Task: estimate the r2SCAN+rVV10 result for Ni5SiS2 (space group I4/mmm, no. 139).
Answer: R(450 nm) 58 %, R(550 nm) 59 %, R(633 nm) 61 % and R(650 nm) 60 %